DFT results

Q: What does r2SCAN meta-GGA give for Pr₂Ni₂Cd intermetallic (space group P4/mbm)?
A: The spectral reflectance R(λ) at 450 nm is 59 %, the spectral reflectance R(λ) at 550 nm is 62 %, the spectral reflectance R(λ) at 633 nm is 60 % and the spectral reflectance R(λ) at 650 nm is 59 %.

Task: estimate the r2SCAN meta-GGA result for Sr3Ag2 (space group R-3).
Answer: computed electronic band gap 0.00 eV

Q: What does r2SCAN with HSE06 band edges give for Zr replacing La in langasite-type SnGa₅La₃O₁₄ (remark: By its imaginary polar vibration the perfect crystal would distort at 0 K, and these numbers are for the undistorted form)?
A: The number of unpaired electrons in the +2 charge state is 1, the number of unpaired electrons in the +1 charge state is 0.00 and the number of unpaired electrons in the -1 charge state is 0.00.

Task: estimate the r2SCAN+rVV10 result for Na2Pb3ThSe6 (space group C2/m).
Answer: hole mass 14° off [101] 0.32 m_e, hole mass 15° off [10−1] 0.59 m_e and m*h,b 0.79 m_e

Task: estimate the r2SCAN + spin-orbit coupling result for holes in the valence band of lanthanum aluminum sulfide La₃AlS₆ (space group Cmc2₁).
Answer: S at carrier concentration 1e+18 cm⁻³ and T = 600 K 656 uV/K, S at carrier concentration 1e+19 cm⁻³ and T = 600 K 458 uV/K, S at carrier concentration 1e+20 cm⁻³ and T = 600 K 262 uV/K and S at carrier concentration 1e+21 cm⁻³ and T = 600 K 85 uV/K

Task: estimate the r2SCAN meta-GGA result for Hf₂WPd intermetallic (space group P4/mmm) (remark: metallic, and in good metals electrons carry most of the heat).
Answer: B/G ratio 2.71, longitudinal elastic wave velocity (vl) 4.14 km s⁻¹, transverse sound velocity 2.06 km s⁻¹, Debye sound velocity vD 2.31 km s⁻¹, Debye temperature 262 K and κL,min 0.67 W/m·K

Q: What does r2SCAN+D3(BJ) give for Lu substituting for Zr (site 3 of 3) in HfZr3S6Se2 (space group P2/m) (1 in 6)?
A: The computed highest occupied to lowest unoccupied eigenvalue gap is 0.000 eV.

Task: estimate the r2SCAN+rVV10 result for AgAlSnSe4 (space group I-4) (at 300 K).
Answer: κL 2.0 W/m·K, lattice contribution to thermal conductivity in the isotopically pure limit 2.0 W/m·K, lattice thermal conductivity at a grain size of 100 nm 1.2 W/m·K, phonon thermal diffusivity Dph 1.4 mm²/s, constant-volume volumetric heat capacity ρc_v 1.46 MJ/(m³ K) and heat-capacity-weighted mean anharmonic linewidth relative to frequency (%) 2.2

Task: estimate the r2SCAN meta-GGA result for the strontium gadolinium oxide Sr₂Gd₂O₅ (space group C2/m).
Answer: magnetization M 0.00 μ_B/atom

Q: What does r2SCAN meta-GGA give for the (001) surface plane of tantalum niobium oxide TaNb₂O₆ (space group P2₁/c)?
A: The specific surface energy is 1.49 J/m^2.

Q: What does r2SCAN meta-GGA give for the bismuth copper tungsten oxide BiCuW₂O₈ (space group P-1)?
A: The C11 is 162 GPa, the C12 is 86.3 GPa, the C13 is 49.1 GPa, the C22 is 220 GPa, the C23 is 77.5 GPa and the C33 is 110 GPa.

Q: What does r2SCAN meta-GGA give for SrCaTeO5 (space group Cm)?
A: The lowest zone-centre optic mode frequency (negative when imaginary) is 112.8 cm-1.

Task: estimate the r2SCAN+rVV10 result for Na3MnCr2Te6 (space group C2/m).
Answer: computed band gap in the presence of spin-orbit coupling 0.00 eV

Task: estimate the r2SCAN+rVV10 shifted to the HSE06 gap result for Sr₆AsP₃ (space group P2₁/c).
Answer: n(0) 2.61, ε∞ 6.80, RI at 589 nm 3.21, Δn(λ → ∞) 0.048, Δn(589 nm) 0.163 and E_onset (direct absorption, α = 1/μm) 1.74 eV

Task: estimate the SevenNet-l3i5 (machine-learned potential) result for La4AsSe2S (space group Fmmm).
Answer: Hill shear modulus 29.84 GPa, aggregate Young's modulus Y (VRH) 78.58 GPa, Poisson's ratio (Hill) 0.317, longitudinal wave velocity of the polycrystalline aggregate 4.265 km s⁻¹, transverse elastic wave velocity in the polycrystal 2.209 km s⁻¹ and θD from elastic constants 242.9 K

Q: What does r2SCAN+rVV10 give for AlB2-type ThNi₂ (10-10) on top of orthorhombic SiS₂ (010)?
A: The smallest cross-interface atomic separation is 2.16 Å and the interfacial dipole is -0.60 eV.

Task: estimate the r2SCAN meta-GGA result for Cu2Al2Te3Se (space group C2).
Answer: volume 25.8 Å³ per atom

Task: estimate the r2SCAN meta-GGA result for double perovskite ScCa₂SbO₆.
Answer: computed electronic band gap 4.60 eV

Q: What does r2SCAN+U give for the tantalum vanadium oxide Ta₂V₄O₉ (space group P-1)?
A: The volume is 11.2 Å³ per atom.

Q: What does r2SCAN meta-GGA give for Sc₇Mg₅ intermetallic (space group Cm)?
A: The number of electrons in occupied 3d states per Sc atom is 2.0 and the Sc 3d-band center vs. EF (occupied states) is -0.88 eV.

Experiment gives SrO (NaCl structure, Fm-3m) a smallest direct gap of 5.79 eV (2 K, at X).
Task: estimate the r2SCAN meta-GGA result for the strontium oxide SrO (space group P-3m1).
Answer: computed smallest direct gap 3.80 eV

Task: estimate the r2SCAN meta-GGA result for Ga₄Se₃S₅ (space group P1) ((001) biaxial strain, ε∥ = +2.4%, ε⊥ = 0) (remark: without LO-TO splitting).
Answer: highest phonon wavenumber at q = 0 (without LO–TO splitting) 401 cm-1

Q: What does r2SCAN meta-GGA give for the 119Sn Mössbauer spectrum of Y3Rh3InSn2 (space group Amm2)?
A: The chemical isomer shift of tin relative to SnO₂ or CaSnO₃ is 1.70 mm/s, the quadrupolar splitting for Sn is 0.43 mm/s, the principal EFG component Vzz at the Sn site is -4.91 ×10²¹ V/m² and the ηQ(Sn) is 0.65.

Q: What does r2SCAN shifted to the HSE06 gap give for the manganese scandium selenide MnSc₂Se₄ (space group C2/m)?
A: The computed optical absorption onset relative to Eg is 0.33 eV, the E_onset (direct absorption, α = 10/μm) is 2.58 eV, the α_dir(589 nm) is 2.2 per μm and the theoretical maximum power conversion efficiency of a 0.5 μm thick solar cell from direct absorption is 19.2 %.